{"compound": "Cl4GaLi", "space_group": "P2_1/c, #14", "method": "r²SCAN shifted to the HSE06 gap", "refractive index along the b axis at 589 nm": 1.68, "refractive index at 589 nm at 37° to the c axis": 1.70, "refractive index n at 40° from [100] (λ = 589 nm)": 1.72}
{"compound": "Fe2O5Sr2", "space_group": "Pbam, #55", "method": "r²SCAN+U shifted to the HSE06 gap", "n_a(589 nm)": 2.15, "refractive index along the b axis at 589 nm": 2.17, "index of refraction for c-polarized light (589 nm)": 2.23}
{"compound": "C21H36O8", "space_group": "P1, #1", "method": "r²SCAN+rVV10 shifted to the HSE06 gap", "RI at 589 nm (vibration direction 39° from b)": 1.55, "refractive index at 589 nm at 37° to the c axis": 1.59, "refractive index n at 32° from [100] (λ = 589 nm)": 1.63}
{"compound": "MgZrS3", "space_group": "P21/m", "method": "r²SCAN shifted to the HSE06 gap", "refractive index n at 23° from [100] (λ = 589 nm)": 2.75, "refractive index at 589 nm at 34° to the c axis": 3.14, "refractive index along the b axis at 589 nm": 3.18}